| formula | space group | system | theory | remark | formation energy [eV/atom] | experiment |
|---|---|---|---|---|---|---|
| CdNpO4 | C2/m | - | DFT-r2SCAN | - | -2.40 | - |
| In2TlKCl4 | P2/m, No. 10 | - | DFT-r2SCAN | - | -1.29 | - |
| Mo4W2Ta3 | P-3m1, No. 164 | - | DFT-r2SCAN | - | -0.14 | - |
| MgCaSbI | - | sheet | DFT (LDA) | doubtful: it includes the strain energy of another functional's geometry | -1.20 | - |
| CrGeON | P4/nmm | - | r2SCAN+rVV10 | - | -0.68 | - |
| Cu4Ge2SeSTe4 | Cm, No. 8 | - | MS-B86bl | doubtful: it includes the strain energy of another functional's geometry | -0.09 | - |
| vanadium disulfide | I-4m2, No. 119 | - | DFT-r2SCAN | - | -0.99 | - |
| ZnMgS2 | Pmc21, No. 26 | - | DFT-r2SCAN | - | -1.30 | - |
| Mo3CsS3 | P63/m, No. 176 | - | DFT-r2SCAN | - | -0.99 | - |
| InLaSi | Pmmm, No. 47 | - | r2SCAN+D3(BJ) | doubtful: it includes the strain energy of another functional's geometry | -0.63 | - |
| Cr2FeTe4 | C2/m, No. 12 | - | DFT-r2SCAN | - | -0.31 | - |
| NpTl4Se4 | C2/m, No. 12 | - | r2SCAN+rVV10 | - | -0.88 | - |
| Ge2SSe3 | Pmn21 | - | rVV10 | - | -0.12 | - |
| Ag2Pd5Sb | I4/mmm, No. 139 | - | DFT (LDA) | doubtful: it includes the strain energy of another functional's geometry | -0.22 | - |
| Cr2Se2ClI | Pmm2, No. 25 | - | DFT (LDA) | doubtful: it includes the strain energy of another functional's geometry | -0.69 | - |
| VFeIrGa | F-43m | - | DFT-r2SCAN | - | -0.40 | - |
| Ba4AuIn | C2/c | - | DFT-r2SCAN | - | -0.45 | - |
| ScCs3Po3 | C2/m, No. 12 | - | r2SCAN+rVV10 | - | -1.19 | - |
| tetragonal strontium dicarbide | I4/mmm, No. 139 | - | vdW-DF3-opt2 | - | -0.05 | formation enthalpy -18 kcal/mol (298 K) |
| Sn3TiSSe7 | Pm, No. 6 | - | r2SCAN+D3(BJ) | - | -0.64 | - |
| MoCs2I6 | P-3m1, No. 164 | - | SevenNet-0 (machine-learned potential) | - | -1.01 | - |
| ruthenium monosilicide | P63/mmc, No. 194 | - | DFT-PBEsol | - | -0.41 | RuSi (phase not stated): formation enthalpy -84.5 kJ/mol (298 K) |
| NiTiP2O8 | P21/m, No. 11 | - | r2SCAN+U | - | -2.50 | - |
| NbSn2TiSe8 | P3m1, No. 156 | - | r2SCAN+D3(BJ) | - | -0.75 | - |